Crystal & Space group & Method & Result \\
\hline
Na4Br3Cl & Pm-3m & PET-OMAD-S (machine-learned potential) & unit cell volume 201.4 Å³; number of formula units Z 1 \\
NaCa2TiCl8 & P2/m & r²SCAN+U+rVV10 & unit cell volume 304.9 Å³; number of formula units Z 1; volume per atom 25.41 Å³ \\